Calculations on BaYSi4 (space group P6/mmm, No. 191) with OFR2 yield a density of states within about 0.4 eV of the Fermi level of 0.473 states/eV per atom. Calculations on a neutral Mn vacancy (V(Mn)) in MnFeSi2 (space group P2_1, No. 4) (cell size N_atoms = 32) with DFT (PBEsol) yield a density of states within about 0.4 eV of the Fermi level of 0.802 states/eV per atom, a spin polarisation near the Fermi level of -20.41 %, a net spin moment of the cell of 8.162 μB and a largest spin moment on one atom of 1.106 μB. Calculations on a neutral Sc antisite on the Ir site (Sc(Ir)) in Sc3Ir3Ge2Si (space group P31m, No. 157) (cell size N_atoms = 27) with DFT (r2SCAN) yield a density of states within about 0.4 eV of the Fermi level of 0.268 states/eV per atom. With TM, we obtain for SrCaRh2O2 (space group Pmmm, No. 47) (periodic 2/2 multilayer) a density of states within about 0.4 eV of the Fermi level of 0.657 states/eV per atom. Calculations on Hf4NbMoC6 (space group C2/m) with DFT (r2SCAN) yield a density of states within about 0.4 eV of the Fermi level of 0.249 states/eV per atom and a highest zone-centre vibration of the computed cell of 701.0 cm⁻¹. Calculations on substitutional Sn on the In site (Sn(In)) in Mg2RuIn (space group P6_3/mmc, No. 194) (1 of 8 replaced) with r2SCAN+rVV10 yield a density of states within about 0.4 eV of the Fermi level of 0.520 states/eV per atom. Calculations on a neutral Cs vacancy in Cs2IrClBr5 (space group I4mm) (36-atom cell) with DFT (LDA) yield a density of states within about 0.4 eV of the Fermi level of 0.869 states/eV per atom, a spin polarisation near the Fermi level of -23.46 %, a net spin moment of the cell of 4.842 μB and a largest spin moment on one atom of 0.616 μB. With rev-vdW-DF2+SOC, we obtain for Cr3MnSe8 (space group R-3m) (-4.5% biaxial strain in the (0001) plane) a density of states within about 0.4 eV of the Fermi level of 0.629 states/eV per atom, a largest spin moment on one atom of 2.764 μB and a largest orbital moment on one atom, in size of 0.034 μB. With DFT (r2SCAN), we obtain for Hf3Co2Pt2Si5 (space group Pmm2) a density of states within about 0.4 eV of the Fermi level of 0.451 states/eV per atom. With rev-vdW-DF2, we obtain for a neutral Ge vacancy (site 5 of 5) in Si6CGe5 (space group Pm) (24-atom cell) a density of states within about 0.4 eV of the Fermi level of 0.211 states/eV per atom. With r2SCAN-L, we obtain for substitutional Ga on the Al site (Ga(Al)) in TaIr3Al2 (space group P4/mmm, No. 123) (1 of 8 replaced) a density of states within about 0.4 eV of the Fermi level of 0.302 states/eV per atom. With DFT (r2SCAN), we obtain for Cu7Si (space group Immm, No. 71) a density of states within about 0.4 eV of the Fermi level of 0.266 states/eV per atom. With PBEsol+SOC, we obtain for PdPt3Ge8 (space group Pm-3m, No. 221) a density of states within about 0.4 eV of the Fermi level of 0.459 states/eV per atom. With hybrid DFT (HSE06), we obtain for a neutral Zn antisite on the Au site (Zn(Au)) in IrAu2Zn5 (space group C2/m, No. 12) (cell size N_atoms = 32) a density of states within about 0.4 eV of the Fermi level of 0.235 states/eV per atom. Calculations on substitutional Zn on the Fe site (Zn(Fe)) (site 3 of 4) in Fe7Co5Pd2 (space group P4/mmm, No. 123) (14.3% Zn doping) with DFT (LDA) (remark: doubtful) yield a density of states within about 0.4 eV of the Fermi level of 1.395 states/eV per atom, a spin polarisation near the Fermi level of -26.38 %, a net spin moment of the cell of 16.45 μB and a largest spin moment on one atom of 2.771 μB. Calculations on InGa3Sb2Bi2 (space group C2, No. 5) with DFT (r2SCAN) yield a density of states within about 0.4 eV of the Fermi level of 0.049 states/eV per atom and an energy of mixing from In2SbBi and Ga2SbBi in the I-42d structure of 8.277 meV/atom. With rev-vdW-DF2, we obtain for Ti3VS3Se5 (space group P3m1, No. 156) (remark: doubtful: the average over energy may be far from the value at the Fermi level itself, and can even change the other way) a density of states within about 0.4 eV of the Fermi level of 0.497 states/eV per atom. With DFT (r2SCAN), we obtain for substitutional P on the B site (P(B)) in Co2B (space group I4/mcm, No. 140) (1 of 8 replaced) a density of states within about 0.4 eV of the Fermi level of 0.699 states/eV per atom, a spin polarisation near the Fermi level of -64.73 %, a net spin moment of the cell of 20.55 μB and a largest spin moment on one atom of 1.468 μB. With DFT (r2SCAN), we obtain for a neutral Zn vacancy (V(Zn)) (5-fold site) in Sr2Zn3Ga4Si (space group P-4m2, No. 115) (cell size N_atoms = 30) a density of states within about 0.4 eV of the Fermi level of 0.336 states/eV per atom. Calculations on HfSn2 (space group Cmcm, No. 63) with LAK yield a density of states within about 0.4 eV of the Fermi level of 0.338 states/eV per atom. Calculations on HfTi2Pt9 (space group P-3m1, No. 164) with DFT (LDA) yield a density of states within about 0.4 eV of the Fermi level of 0.625 states/eV per atom. Calculations on Sn2SiGe3 (space group I-4m2, No. 119) with optPBE-vdW yield a density of states within about 0.4 eV of the Fermi level of 0.060 states/eV per atom. With DFT (PBEsol), we obtain for Cu10Au2In3Bi (space group Pmmm) (on the lattice of Pd10Au2In3Bi) a density of states within about 0.4 eV of the Fermi level of 0.326 states/eV per atom. Calculations on a neutral V-on-Mo antisite (next to 8 Mo) in VMo6 (space group R-3m) (28-atom cell) with HSE12s yield a density of states within about 0.4 eV of the Fermi level of 0.418 states/eV per atom. Calculations on MnFeNi4GaSi (space group P4/mmm, No. 123) (periodic 1/1 multilayer) with hybrid DFT (HSE06) yield a density of states within about 0.4 eV of the Fermi level of 0.264 states/eV per atom, a spin polarisation near the Fermi level of 1.64 % and a largest spin moment on one atom of 3.905 μB. Calculations on a neutral native Zn interstitial (Zn(i)) in Ti3Ir2Zn3 (space group P-62m, No. 189) (cell size N_atoms = 24) with DFT (PBEsol) yield a density of states within about 0.4 eV of the Fermi level of 0.570 states/eV per atom. With rVV10, we obtain for substitutional Al on the S site (Al(S)) (3-fold site) in Sb2AsS2 (space group C2/m, No. 12) (8.33% Al doping) a density of states within about 0.4 eV of the Fermi level of 0.198 states/eV per atom. With rVV10, we obtain for Re3S3Se2Te (space group Cm, No. 8) a density of states within about 0.4 eV of the Fermi level of 0.448 states/eV per atom, a shear modulus (Hill average) of 22.44 GPa, a Young's modulus (Hill average) of 58.44 GPa, a highest zone-centre vibration of the computed cell of 378.2 cm⁻¹ and a Poisson's ratio (Hill average) of 0.302. With DFT (PBEsol), we obtain for ScTiZr6Cu4 (space group I4mm, No. 107) ((001) in-plane biaxial strain of -1.2%) a density of states within about 0.4 eV of the Fermi level of 0.737 states/eV per atom, an energy relative to the unstrained cell of 2.042 meV/atom and a mean in-plane stress, positive in tension of -1.468 GPa. Calculations on MgMnAu14 (space group P4/mmm) with r2SCAN+rVV10 yield a density of states within about 0.4 eV of the Fermi level of 0.302 states/eV per atom, a spin polarisation near the Fermi level of -8.03 % and a largest spin moment on one atom of 4.480 μB. Calculations on Hf4CoNi3Si4 (space group Pm, No. 6) with optB88-vdW yield a density of states within about 0.4 eV of the Fermi level of 0.556 states/eV per atom. Calculations on a neutral Ir interstitial in Na2IrF6 (space group P-31m) (27-atom cell) with DFT (PBEsol) yield a density of states within about 0.4 eV of the Fermi level of 0.052 states/eV per atom, a net spin moment of the cell of 0.000 μB and a largest spin moment on one atom of 0.000 μB.